Calculated properties

r2SCAN+rVV10 gives the orthorhombic Cu2SnTe3(101)/trigonal Ho2O2Se(0001) interface a shortest interatomic distance across the interface of 2.01 angstrom and a dipole-induced potential shift at the interface of 0.46 eV.
r2SCAN+rVV10 predicts that the bcc W(110)/orthorhombic GeS(100) interface, fit 2 has a shortest interatomic distance across the interface of 2.38 angstrom and a dipole-induced potential shift at the interface of 1.05 eV.
r2SCAN+rVV10 predicts that Fm-3m ThSe(100) on Pbcn MgTe2O5(010) has a shortest interatomic distance across the interface of 2.10 angstrom and a dipole-induced potential shift at the interface of -1.53 eV.
r2SCAN+rVV10 gives the 1T'-MoTe2(001)/rhombohedral RbDyS2(0001) interface a shortest interatomic distance across the interface of 3.65 angstrom and a dipole-induced potential shift at the interface of 2.88 eV.
r2SCAN+rVV10 gives the tetragonal HfSiS(001)/rhombohedral ZnTiO3(10-14) interface a shortest interatomic distance across the interface of 2.20 angstrom and a dipole-induced potential shift at the interface of 0.210 eV.
r2SCAN+rVV10 predicts that the C49 ZrSi2(010)/cubic Rb2TeCl6(100) interface has a shortest interatomic distance across the interface of 2.67 angstrom.
r2SCAN+rVV10 gives the fcc Ag(110)/orthorhombic Sr2SnS4(010) interface a shortest interatomic distance across the interface of 2.53 angstrom and a dipole-induced potential shift at the interface of 1.03 eV.
r2SCAN+rVV10 predicts that the TaN(10-11) [P-6m2]/mullite-type Bi2Al4O9(010) interface has a shortest interatomic distance across the interface of 2.03 angstrom and a dipole-induced potential shift at the interface of 0.87 eV.
r2SCAN+rVV10 predicts that I41/amd Sn(100) on I4/mmm Sr4As2O(110) has a shortest interatomic distance across the interface of 2.70 angstrom and a dipole-induced potential shift at the interface of 2.62 eV.
r2SCAN+rVV10 gives the tetragonal MoSi2(001)/PuBr3-type DyCl3(001) interface a shortest interatomic distance across the interface of 3.16 angstrom and a dipole-induced potential shift at the interface of 0.122 eV.
r2SCAN+rVV10 predicts that F-43m AlP(100) on F-43m CuCl(100), fit 2 has a shortest interatomic distance across the interface of 2.17 angstrom.
r2SCAN+rVV10 predicts that the fcc Pd(100)/1:2 ordered perovskite Ba3MgNb2O9(01-11) interface has a shortest interatomic distance across the interface of 2.14 angstrom and a dipole-induced potential shift at the interface of 0.680 eV.